First-principles data

Ba3Fe2O5Te (P4/mmm); DFT-HSE06; calculated band gap 1.21 eV
C6H9AsO6 (#161); DFT-HSE06; calculated band gap 6.31 eV